Calculated properties

| Formula | Symmetry | Method | Result |
|---|---|---|---|
| Mo1 Pt3 | Pmmn | DFT-HSE06 | volume of the unit cell 120.0 Å³; number of formula units Z 2 |
| Ag2 F1 O4 S1 | C2 | r2SCAN+rVV10 | cell volume V 199.7 Å³; number of atoms in the cell 16 |
| Ge2 Mo1 Ru3 | P4/mmm | DFT (LDA) | conventional cell volume 81.43 Å³; number of formula units Z 1 |
| Cd1 S3 Si1 | P3m1 | PBE+D3(BJ) | unit-cell volume 95.19 Å³; number of atoms in the cell 5; volume per atom 19.04 Å³ |
| Fe1 Sb3 Se1 Te3 Y8 | R-3m | DFT-PBEsol | unit cell volume (hexagonal axes) 1311 Å³; number of formula units Z 3 |
| Cs4 In1 P4 V1 | I222 | MACE-MPA-0 (machine-learned potential) | unit cell volume (20 atoms) 703.1 Å³ |
| Ge1 Ir1 Ti1 | P-6m2 | r2SCAN+SOC | cell volume V (3 atoms) 44.88 Å³; volume per atom 14.96 Å³ |
| Nb1 O2 | Fmm2 | HSE06+D3(BJ) | unit cell volume (12 atoms) 143.7 Å³ |
| LuPd2B2C | I4/mmm | DFT-r2SCAN | unit cell volume (12 atoms) 148.9 Å³ |
| Pd3Ni3GeSi2 | P-6 | DFT-PBE | conventional cell volume 118.0 Å³; number of formula units Z 1 |
| Si4 Ta1 Ti2 Zr1 | Fmmm | PET-MAD-S 1.6 (machine-learned potential) | unit cell volume (32 atoms) 501.2 Å³ |
| Al1 Au2 Ga1 Mg2 | P-4m2 | DFT-HSE06 | cell volume V 120.3 Å³; number of formula units Z 1; volume per atom 20.04 Å³ |
| Ce1 H1 I2 | P63/mmc | rev-vdW-DF2 | volume of the conventional unit cell 226.8 Å³; number of formula units Z 2 |
| K4 Pd1 Sn4 | P42/n | DFT-PBE | unit cell volume (18 atoms) 677.7 Å³ |
| ZB GaAs | - | DFT (LDA) | unit cell volume (Z = 4) 178.6 Å³ |
| Mg1 Te1 | R3m | r2SCAN+rVV10 | unit cell volume (hexagonal axes) 518.0 Å³; number of atoms in the cell 18 |